Calculated properties

Task: estimate the r2SCAN meta-GGA result for CaLa5Au6 (Immm).
Answer: energy above hull 50 meV/atom, cohesive energy 4.37 eV/atom, states at Fermi level 0.76 per eV per atom, unenhanced Sommerfeld coefficient 21.6 mJ/(mol K²), density 10.05 g/cm³ and formation energy with spin-orbit coupling -0.861 eV/atom

Q: What does r2SCAN meta-GGA give for Ti2Pt2Ag (P4/mbm)?
A: The energy above hull is 63 meV/atom, the cohesive energy is 5.46 eV/atom, the states at Fermi level is 0.61 per eV per atom, the unenhanced Sommerfeld coefficient is 7.20 mJ/(mol K²), the density is 11.97 g/cm³ and the formation energy with spin-orbit coupling is -0.737 eV/atom.